Formula	Space group	System	Functional	Remark	Result
InN5Ti3	P2/m, No. 10	-	r²SCAN	-	theoretical density 4.22 g/cm³; energy relative to competing phases 81 meV/atom; E_coh per atom 5.76 eV atom⁻¹; DOS at the Fermi level 0.29 per eV per atom
AuSbSn	P213, No. 198	NM calculation	r²SCAN+rVV10	-	theoretical density 9.86 g/cm³; E_coh per atom 3.47 eV atom⁻¹; DOS at the Fermi level 0.305 per eV per atom
Co3In4Ga3	Im-3m	-	r²SCAN	-	theoretical density 7.84 g/cm³; energy relative to competing phases 129 meV/atom; E_coh per atom 3.21 eV atom⁻¹; DOS at the Fermi level 0.40 per eV per atom
CdHg3Te8Zn4	P3m1, No. 156	-	r²SCAN	-	theoretical density 6.492 g/cm³; mean nearest-neighbour distance 2.713 Å; unit-cell edge length a 4.476 Å; lattice constant c 29.44 Å; mean bond length between the Te site and its 4 nearest neighbours 2.750 Å
glassy Zr0.43Ti0.29Hf0.15Al0.13O1.94	-	-	r²SCAN+rVV10	a learned potential made the glass	density (d) 5.516 g/cm³; Young's modulus 144.275 GPa; avg. CN of cations 6.045; average nearest-neighbor bond length 2.047 Å; formation energy E_f -3.519 eV atom⁻¹
Co2NiS6Tl	P-31m, No. 162	-	r²SCAN	-	theoretical density 4.62 g/cm³; energy relative to competing phases 55 meV/atom; E_coh per atom 3.78 eV atom⁻¹; DOS at the Fermi level 0.50 per eV per atom
AgGaS4Zn2	I-42m, No. 121	-	r²SCAN	-	theoretical density 4.42 g/cm³; energy relative to competing phases 10 meV/atom; E_coh per atom 3.34 eV atom⁻¹
melt-quenched amorphous Ta0.39Ti0.29B0.24Nb0.08	-	-	r²SCAN	a learned potential made the glass	mass per unit volume 10.4 g/cm³
amorphous Si83Zr17 oxide	-	-	r²SCAN+rVV10	a learned potential made the glass	density (d) 2.662 g/cm³; Young's modulus 70.450 GPa; avg. CN of cations 4.233; average nearest-neighbor bond length 1.710 Å; formation energy E_f -3.054 eV atom⁻¹
F2O6S2Zn	P-3, No. 147	-	r²SCAN+rVV10	-	theoretical density 3.11 g/cm³; energy relative to competing phases -46 meV/atom; E_coh per atom 4.08 eV atom⁻¹
NOPZr2	P4/nmm, No. 129	-	r²SCAN+rVV10	-	theoretical density 5.48 g/cm³; energy relative to competing phases 244 meV/atom; E_coh per atom 6.68 eV atom⁻¹
La8Mg	I4/mmm, No. 139	-	PBEsol	-	theoretical density 6.39 g/cm³; energy relative to competing phases 21 meV/atom; DOS at the Fermi level 1.49 per eV per atom
As3GeSi2	Cmc21, No. 36	-	r²SCAN+rVV10	-	theoretical density 4.22 g/cm³; energy relative to competing phases 27 meV/atom; E_coh per atom 3.88 eV atom⁻¹
BeFe15Pd44	P4/m, No. 83	-	r²SCAN	-	theoretical density 10.70 g/cm³; energy relative to competing phases 15 meV/atom; E_coh per atom 4.40 eV atom⁻¹; DOS at the Fermi level 0.42 per eV per atom
Al4Cu2IrPt	P3m1, No. 156	-	r²SCAN	-	theoretical density 8.878 g/cm³; mean nearest-neighbour distance 2.501 Å; unit-cell edge length a 4.141 Å; lattice constant c 7.839 Å; mean bond length between the Pt site and its 11 nearest neighbours 2.689 Å
GaMn2V	Fm-3m, No. 225	-	PBEsol	-	theoretical density 8.12 g/cm³; DOS at the Fermi level 0.80 per eV per atom